DFT (r2SCAN) run on Ta5Ir3O (P63/mcm) finished: unit cell volume (18 atoms) = 274.3 Å³
r2SCAN+rVV10 run on alpha-Cl₃CsPb finished: unit cell volume (Z = 1) = 178.2 Å³
DFT (r2SCAN) run on BIn₂N₄Sc (R3m) finished: unit cell volume (hexagonal axes, 24 atoms) = 312.6 Å³
PET-OMat-S (machine-learned potential) run on Zr3TiCo2Ge2 (Pm) finished: unit cell volume = 137.1 Å³, number of formula units Z = 1
DFT (LDA) run on Cu₂O (Pn3̄m) finished: unit cell volume = 72.51 Å³, number of formula units Z = 2
DFT (r2SCAN) run on Cu₂InS₄Tl (I4̄) finished: unit cell volume = 347.8 Å³, number of formula units Z = 2
optB88-vdW run on Cl₂CsK₄O₂Rb (P4/m) finished: unit cell volume = 284.3 Å³, number of formula units Z = 1
DFT (r2SCAN) run on BPd₃ (C2/m) finished: unit cell volume = 212.6 Å³, number of atoms in the cell = 16